compound  space group  case  functional  remark  result
monoclinic KHgBe$_{2}$F$_{8}$  C2/m  -  r²SCAN  -  mean electron effective mass 17.00 m_e
FePd2Au  P4/mmm  -  r²SCAN  -  largest spin moment within a sphere 3.57 μB
(321) B2 LaTl surface  -  -  r2SCAN+rVV10  -  surface energy 0.9 J/m2
pyrite-type magnesium peroxide  -  under uniaxial strain of -1.5% in the [001] direction  r²SCAN  -  lowest optical phonon at the zone centre (negative if imaginary) 224.9 cm⁻¹
SrCaPdO3  C2/m  neutral Pd vacancy, Pd-rich  r²SCAN  -  unrelaxed formation energy 3.14 eV
orthorhombic LaRh$_{3}$Sb  Cmcm  -  r²SCAN  -  states at Fermi level with spin-orbit coupling 0.61 per eV per atom
tetragonal Ti$_{2}$Ni$_{9}$Pd  P4/mmm  -  r²SCAN  -  states at the Fermi level 0.85 per eV per atom
tetragonal Ru$_{2}$CrGa  P4/mmm  -  r²SCAN  -  states at the Fermi level per eV per atom of its element (Ru 4d) 0.38; states at the Fermi level per eV per atom of its element (Cr 3d) 0.84; states at the Fermi level per eV per atom of its element (Ga 4s) 0.027; states at the Fermi level per eV per atom of its element (Ga 4p) 0.044
monoclinic Cu$_{2}$SnSe$_{2}$S  Cc  temperature: 300, grain: 20  r²SCAN  -  share of the heat-carrying phonons' scattering that is by four-phonon collisions at 300 K by the Boltzmann equation in r2SCAN 12.6 %; free path beyond which half of the heat is carried at 300 K by the Boltzmann equation in r2SCAN 135.5 nm
monoclinic RbCrF$_{4}$  C2/c  -  r2SCAN+U  -  net magnetic moment 0.0 μB/atom
monoclinic CoFeS$_{4}$  P2/m  -  r²SCAN  -  plasma frequency 2.14 eV; rms Fermi velocity 3.61 ×10⁵ m/s; resistivity times mean free path 40.8 ×10⁻¹⁶ Ω m²; lowest plasma frequency 1.85 eV; highest plasma frequency 2.51 eV; resistivity times mean free path along best axis 31.3 ×10⁻¹⁶ Ω m²
monoclinic GeFBr  C2/m  -  optB88-vdW  doubtful  mean electron effective mass 0.65 m_e